Computed values

* rhombohedral CrBr3: r2SCAN+U+rVV10 volume of the unit cell (hexagonal axes) 638.6 Å³, number of atoms in the cell 24
* PbSi3 (P3m1): PET-MAD-S 1.6 (machine-learned potential) unit cell volume (Z = 1) 99.42 Å³